According to DFT-r2SCAN, Cu₂Ag₇ (P3̄1m, #162) has a unit-cell volume of 144.8 Å³ and a number of formula units Z of 1.